Computed values

When LaPtSb in R3m is calculated with DFT (r2SCAN), the crystallographic density Dx is 9.29 g/cm^3, the signed distance to the hull of all other phases (positive above) is 38 meV atom⁻¹, the crystal binding energy relative to isolated atoms is 5.35 eV/atom and the N(EF) is 0.02 per eV per atom.
We ran r2SCAN+rVV10 on Cs2MgI2Br2 in Pnma and found that its crystallographic density Dx is 3.88 g/cm^3, its signed distance to the hull of all other phases (positive above) is 44 meV atom⁻¹ and its crystal binding energy relative to isolated atoms is 3.05 eV/atom.